Simulation summary

compound & symmetry & method & unit cell volume (hexagonal axes) [Å³] & number of formula units Z \\
\hline
rhombohedral Sn₃Ge₄Si & #160 & r²SCAN+rVV10 & 637.0 & 3 \\